{"compound": "Ca8Mg2NiPt", "space_group": "Imm2", "system": "wavelength: 633, thickness: 10", "method": "r²SCAN", "mean absorption cross section per unit volume of a small sphere in water at wavelengths from 400 to 700 nm [μm² per μm³]": 48.0, "mean absorption cross section per unit volume of a small sphere in water at wavelengths from 700 to 1350 nm [μm² per μm³]": 6.0, "average interband ε2 from 800 to 2500 nm": 31.8}